Crystal & Symmetry & Case & Functional & Result \\
\hline
NaMoO3 & R-3 & double counting: following, kelvin: 600 & PBEsol+DMFT at 600 K, paramagnetic & paramagnet's gap by DMFT 0.0 eV; paramagnet's largest lasting local moment along one axis by DMFT 0.6 μB; largest instantaneous local moment along one axis by DMFT 1.66 μB \\
LiMn2SbO6 & R3 & double counting: following, kelvin: 600 & PBEsol+DMFT at 600 K with no U on the anions, paramagnetic & paramagnet's gap by DMFT 2.0 eV; paramagnet's largest lasting local moment along one axis by DMFT 4.7 μB; largest instantaneous local moment along one axis by DMFT 4.77 μB \\
Mn4Ge & I4/m & double counting: fixed, kelvin: 600 & PBEsol+DMFT at 600 K with a fixed double counting, paramagnetic & paramagnet's gap by DMFT 0.0 eV; paramagnet's largest lasting local moment along one axis by DMFT 3.2 μB; largest instantaneous local moment along one axis by DMFT 3.42 μB \\
Pd$_{2}$V$_{3}$TeS$_{6}$ & No. 189 & - & PBEsol+DMFT at 600 K with a fixed double counting, paramagnetic & paramagnet's gap by DMFT 0.0 eV; mass enhancement by DMFT 1.3; electronic heat capacity coefficient γ by DMFT, per formula unit 19.8 mJ/(mol K²); largest instantaneous local moment along one axis by DMFT 1.81 μB; paramagnet's largest lasting local moment along one axis by DMFT 0.2 μB \\
BeMnF$_{4}$ & No. 141 & double counting: following, kelvin: 300 & PBEsol+DMFT at 300 K, paramagnetic & paramagnet's gap by DMFT 8.3 eV; paramagnet's largest lasting local moment along one axis by DMFT 4.9 μB; largest instantaneous local moment along one axis by DMFT 4.94 μB \\
Sr$_{3}$NiH$_{2}$O$_{3}$ & No. 123 & u: 12.0, double counting: following, kelvin: 600 & PBEsol+DMFT at 600 K with U = 12 eV, paramagnetic & paramagnet's gap by DMFT 0.0 eV; mass enhancement by DMFT 2.3; electronic heat capacity coefficient γ by DMFT, per formula unit 7.1 mJ/(mol K²); paramagnet's largest lasting local moment along one axis by DMFT 0.4 μB; largest instantaneous local moment along one axis by DMFT 1.07 μB \\
YCo$_{3}$Cu$_{2}$ & No. 191 & double counting: fixed, kelvin: 600 & PBEsol+DMFT at 600 K with a fixed double counting, paramagnetic & paramagnet's gap by DMFT 0.0 eV; mass enhancement by DMFT 2.5; electronic heat capacity coefficient γ by DMFT, per formula unit 103.9 mJ/(mol K²); paramagnet's largest lasting local moment along one axis by DMFT 0.8 μB; largest instantaneous local moment along one axis by DMFT 1.59 μB \\
Hf$_{2}$Co$_{7}$ & No. 69 & double counting: fixed, kelvin: 600 & PBEsol+DMFT at 600 K with a fixed double counting, paramagnetic & paramagnet's gap by DMFT 0.0 eV; mass enhancement by DMFT 2.0; electronic heat capacity coefficient γ by DMFT, per formula unit 90.5 mJ/(mol K²); paramagnet's largest lasting local moment along one axis by DMFT 0.7 μB; largest instantaneous local moment along one axis by DMFT 1.55 μB \\
CaMoO$_{3}$ & No. 74 & double counting: following, kelvin: 600 & PBEsol+DMFT at 600 K, paramagnetic & paramagnet's gap by DMFT 0.0 eV; mass enhancement by DMFT 2.0; electronic heat capacity coefficient γ by DMFT, per formula unit 14.0 mJ/(mol K²); paramagnet's largest lasting local moment along one axis by DMFT 0.9 μB; largest instantaneous local moment along one axis by DMFT 1.89 μB \\
LuCo5 & P6/mmm & j: 1.0, double counting: fixed, kelvin: 600 & PBEsol+DMFT at 600 K with J = 1 eV and a fixed double counting, paramagnetic & paramagnet's gap by DMFT 0.0 eV; mass enhancement by DMFT 2.4; electronic heat capacity coefficient γ by DMFT, per formula unit 93.0 mJ/(mol K²); paramagnet's largest lasting local moment along one axis by DMFT 0.8 μB; largest instantaneous local moment along one axis by DMFT 1.62 μB \\